Formula & Symmetry & Functional & Magnetic moment per formula unit [μB] \\
\hline
Y$_{2}$ScVO$_{6}$ & P2$_{1}$/c, monoclinic & PBE & 0.00 \\